First-principles data

PET-OMat-S (machine-learned potential) gives Ga4Al3In3P4Sb6 (Cm, no. 8) a volume of the unit cell (40 atoms) of 1113 Å³ and a volume per atom of 27.84 Å³.
PET-OMat-S (machine-learned potential) predicts that Pb5SnS5Se (Pm, no. 6) has a cell volume V of 328.0 Å³ and a number of formula units Z of 1.
LDA predicts that Hf2Ru3Ni (R-3m, no. 166) has a unit cell volume (hexagonal axes) of 267.2 Å³, a number of atoms in the cell of 18 and a volume per atom of 14.84 Å³.
r2SCAN predicts that Cs2PuCl6 (P-3m1) has a unit cell volume of 298.2 Å³, a number of atoms in the cell of 9 and a volume per atom of 33.13 Å³.
HSE06 gives Ti4CoNi (Cmmm, no. 65) (remark: doubtful: a missing or small moment may come from starting with too little spin, or none) a conventional cell volume (12 atoms) of 170.0 Å³ and a volume per atom of 14.17 Å³.
LDA gives NaBaSrO6I (F-43m) a volume of the unit cell (40 atoms) of 532.7 Å³.
r2SCAN predicts that In3AsS2 (C2/m) has a cell volume (Z = 2) of 269.7 Å³.
rVV10 predicts that AlGaTe3 (Cmc21) has a cell volume V of 607.9 Å³ and a number of atoms in the cell of 20.
r2SCAN+rVV10 gives Na2TiS3 (C2/m) a unit cell volume (24 atoms) of 460.6 Å³.
rMS-RPBEl predicts that RbZnP (P6_3/mmc, no. 194) has a volume of the conventional unit cell of 165.2 Å³ and a number of atoms in the cell of 6.
r2SCAN+rVV10 gives Ba2MgH6 (P-3m1, no. 164) a cell volume V of 514.4 Å³ and a number of formula units Z of 4.
PBEsol predicts that BaPbSn2O6 (P4/mmm, no. 123) has a unit cell volume (10 atoms) of 137.6 Å³ and a volume per atom of 13.76 Å³.
r2SCAN gives C11b Ti2Pd a unit-cell volume of 95.55 Å³ and a number of atoms in the cell of 6.
PET-OMAD-S (machine-learned potential) gives Cd3ZnTe2Se2 (Pm, no. 6) a cell volume V of 236.4 Å³ and a number of formula units Z of 1.
vdW-DF3-opt2 gives GeAs2Te4 (C2/m, no. 12) a unit-cell volume (Z = 2) of 396.6 Å³ and a volume per atom of 28.33 Å³.
r2SCAN predicts that Y3Ru2Hg (P4/mmm, no. 123) has a conventional cell volume of 129.2 Å³, a number of atoms in the cell of 6 and a volume per atom of 21.53 Å³.